crystal	space group	method	result
AgMg2OH3	P4/mmm	GGA-PBEsol	unit cell volume 78.46 Å³; number of atoms in the cell 7
CoFe$_{3}$(PO$_{4}$)$_{4}$	Pm, no. 6	r²SCAN+U	unit cell volume 273.4 Å³; number of atoms in the cell 24; volume per atom 11.39 Å³
Pr$_{2}$Mn$_{3}$Ge$_{2}$	Pmma, no. 51	GGA-PBE	unit cell volume (14 atoms) 279.0 Å³
Gd2S3-type Y$_{2}$O$_{3}$	Pnma, no. 62	GGA-PBEsol	unit cell volume (20 atoms) 250.6 Å³